Simulation summary

With HSE06, we obtain for AgLi₂S₄Sb in I4̄2m, tetragonal a calculated lowest direct bandgap of 2.600 eV.